Simulation summary

[r2SCAN+rVV10] Rb2YCl5 in Pnma: mean Bader charge (Rb) = 0.86 e, mean Bader charge (Y) = 2.19 e, mean Bader charge (Cl) = -0.78 e